Calculated properties

Q: What does PBEsol+D3 give for CsRbS (space group #131)?
A: The volume of the unit cell (6 atoms) is 230.4 Å³.

Task: estimate the HSE06 result for Al2S3 (space group R-3c).
Answer: volume of the unit cell (hexagonal axes, 30 atoms) 512.1 Å³

Task: estimate the PBE result for CaCo2Si2 (space group #139).
Answer: volume of the unit cell (Z = 2) 150.3 Å³

Task: estimate the r2SCAN+rVV10 result for Ni2SBr2 (space group P-3m1).
Answer: volume of the unit cell 96.05 Å³ and number of formula units Z 1

Q: What does BLYP give for ScAgF4 (space group #123)?
A: The volume of the unit cell (Z = 1) is 80.82 Å³.

Task: estimate the r2SCAN result for SrTiO3 (space group #38) (remark: doubtful).
Answer: volume of the unit cell (10 atoms) 119.9 Å³

Task: estimate the CHGNet 0.3.0 (machine-learned potential) result for Al2O3 (space group R3m).
Answer: volume of the unit cell (hexagonal axes, 15 atoms) 139.3 Å³

Task: estimate the rev-vdW-DF2 result for Ga2Bi2Se5 (space group P-3m1).
Answer: volume of the unit cell 228.7 Å³ and number of formula units Z 1

Task: estimate the LAK result for HfNb2AlC4 (space group #47).
Answer: volume of the unit cell (Z = 1) 90.63 Å³ and volume per atom 11.33 Å³

Task: estimate the MACE-MPA-0 (machine-learned potential) result for ZnAl2S4 (space group #227).
Answer: volume of the unit cell 1030 Å³ and number of atoms in the cell 56

Q: What does r2SCAN give for YAuGe (space group #186)?
A: The volume of the unit cell (Z = 2) is 125.5 Å³ and the volume per atom is 20.92 Å³.

Q: What does SOGGA give for Y4PAsBiSb (space group #10)?
A: The volume of the unit cell is 205.3 Å³ and the number of formula units Z is 1.

Task: estimate the HSE06 result for Cu2HfAs2 (space group #164).
Answer: volume of the unit cell (Z = 1) 85.83 Å³

Q: What does r2SCAN give for Sc4TiN4 (space group #87)?
A: The volume of the unit cell (18 atoms) is 221.4 Å³.

Q: What does PBEsol give for CdHgC4N4S4 (space group #82)?
A: The volume of the unit cell is 598.7 Å³ and the number of formula units Z is 2.

Q: What does PBEsol give for CdZnTe2 (space group #25)?
A: The volume of the unit cell is 123.9 Å³ and the number of formula units Z is 1.

Q: What does PET-OMat-S (machine-learned potential) give for Ir (space group #166)?
A: The volume of the unit cell (hexagonal axes, 9 atoms) is 131.1 Å³.

Task: estimate the r2SCAN result for Sr5PtC2S2 (space group #12).
Answer: volume of the unit cell (Z = 16) 4512 Å³

Q: What does PBEsol give for Ga2ScAlO6 (space group #12)?
A: The volume of the unit cell is 202.4 Å³ and the number of atoms in the cell is 20.

Task: estimate the r2SCAN+rVV10 result for Sr2OS (space group #129).
Answer: volume of the unit cell (8 atoms) 186.8 Å³

Q: What does r2SCAN give for NaSc2CF2 (space group #164)?
A: The volume of the unit cell (6 atoms) is 77.46 Å³ and the volume per atom is 12.91 Å³.

Q: What does r2SCAN give for Cd2SeTe (space group #31)?
A: The volume of the unit cell is 255.5 Å³ and the number of formula units Z is 2.

Q: What does r2SCAN give for Ti3Ga5 (space group #47)?
A: The volume of the unit cell (8 atoms) is 123.6 Å³.

Task: estimate the MACE-MPA-0 (machine-learned potential) result for Ga6P5N (space group Cm).
Answer: volume of the unit cell (24 atoms) 452.8 Å³ and volume per atom 18.87 Å³

Q: What does r2SCAN give for Ti3W13 (space group #38)?
A: The volume of the unit cell (Z = 2) is 506.6 Å³ and the volume per atom is 15.83 Å³.

Q: What does LDA give for Sn3Si5 (space group Cm)?
A: The volume of the unit cell is 385.1 Å³ and the number of formula units Z is 2.

Q: What does PBEsol give for YTi3B2 (space group P6/mmm)?
A: The volume of the unit cell (Z = 1) is 89.88 Å³.

Q: What does PBE give for CuAu-ordered CuInTe2 (space group #115)?
A: The volume of the unit cell is 125.2 Å³ and the number of atoms in the cell is 4.

Q: What does HSE06 give for BiBO3 (space group #198)?
A: The volume of the unit cell is 494.6 Å³ and the number of formula units Z is 4.

Task: estimate the HSE06 result for NaGdSe2 (space group R-3m).
Answer: volume of the unit cell (hexagonal axes, 12 atoms) 314.7 Å³ and volume per atom 26.23 Å³

Q: What does PBE+D3(BJ) give for Mo2SSe3 (space group Cm)?
A: The volume of the unit cell is 229.1 Å³ and the number of formula units Z is 2.

Task: estimate the r2SCAN result for Co6IrPt (space group #123).
Answer: volume of the unit cell 97.03 Å³, number of atoms in the cell 8 and volume per atom 12.13 Å³